| crystal | space group | method | result |
|---|---|---|---|
| VRu3O8 | Immm | GFN1-xTB (tight binding) | unit cell volume 245.8 Å³; number of atoms in the cell 24 |
| K2LiRhF6 | Fm-3m | PBEsol | cell volume V 515.5 Å³; number of atoms in the cell 40 |
| XeTe2O2F10 | P2_1/c | r²SCAN+rVV10 | volume of the unit cell 937.2 Å³; number of atoms in the cell 60 |
| Cd3SnS3Te | R3m | LC-ωPBE | unit cell volume (hexagonal axes, 24 atoms) 654.3 Å³ |
| La2CuPS5 | Ima2 | PET-OMat-S (machine-learned potential) | volume of the conventional unit cell (36 atoms) 757.9 Å³ |
| AgNaAl2Te4 | I-4 | AM05 | cell volume 519.3 Å³; number of atoms in the cell 16 |
| ReAlSi | P4/nmm | vdW-DF-cx | unit cell volume (Z = 2) 81.42 Å³ |
| Ca3Hf2O7 | Cmc2_1 | r²SCAN | volume of the unit cell (Z = 4) 637.0 Å³ |